Task: estimate the r2SCAN meta-GGA result for Na2S (Pnma).
Answer: cell volume 250.6 Å³ and number of formula units Z 4

Q: What does r2SCAN+U give for Rb₄Mn₃F₁₁ (P4mm, tetragonal)?
A: The unit cell volume is 303.7 Å³ and the number of formula units Z is 1.

Task: estimate the r2SCAN meta-GGA result for Sc₆Zn₂In (Immm, orthorhombic).
Answer: unit cell volume 794.5 Å³, number of formula units Z 4 and volume per atom 22.07 Å³

Task: estimate the PET-OMat-S (machine-learned potential) result for Ca₅SSe₄ (Immm, orthorhombic).
Answer: cell volume V 517.8 Å³ and number of formula units Z 2

Task: estimate the AM05 result for NbSi5C6 (P3m1).
Answer: unit cell volume 131.4 Å³, number of atoms in the cell 12 and volume per atom 10.95 Å³

Task: estimate the r2SCAN+D3(BJ)-ATM result for normal spinel zinc orthostannate.
Answer: volume of the unit cell 640.8 Å³ and number of formula units Z 8

Task: estimate the r2SCAN+rVV10 result for Ba₂BiPaS₆ (C2/m, monoclinic).
Answer: conventional cell volume (20 atoms) 565.0 Å³

Q: What does r2SCAN meta-GGA give for NaYO2 (R-3m)?
A: The cell volume (hexagonal axes) is 165.0 Å³ and the number of atoms in the cell is 12.

Task: estimate the r2SCAN meta-GGA result for CaSc2ThO6 (Pmn21).
Answer: unit cell volume (20 atoms) 256.2 Å³

Q: What does r2SCAN meta-GGA give for SiB₃O₆ (Pa3̄, cubic)?
A: The volume of the unit cell is 1209 Å³, the number of atoms in the cell is 80 and the volume per atom is 15.11 Å³.

Q: What does HSE06 hybrid DFT give for Ge₂BiSbTe₅ (Cm, monoclinic)?
A: The cell volume (Z = 2) is 582.3 Å³ and the volume per atom is 32.35 Å³.

Q: What does r2SCAN meta-GGA give for B-vanadium pentoxide (C2/c, monoclinic)?
A: The volume of the conventional unit cell is 285.6 Å³ and the number of formula units Z is 4.

Task: estimate the PET-MAD-S 1.6 (machine-learned potential) result for InSc₃O₆ (Cm, monoclinic).
Answer: volume of the unit cell (Z = 2) 246.4 Å³

Q: What does MACE-MPA-0 (machine-learned potential) give for MnCd (Pm3̄m, cubic) (remark: not the ground state)?
A: The volume of the unit cell is 35.26 Å³ and the number of formula units Z is 1.

Q: What does r2SCAN meta-GGA give for SrCaAuAl (Amm2)?
A: The volume of the unit cell is 234.4 Å³ and the number of atoms in the cell is 8.

Task: estimate the r2SCAN+rVV10 result for RbLaO₂ (R3̄m, rhombohedral).
Answer: unit cell volume (hexagonal axes, Z = 3) 234.1 Å³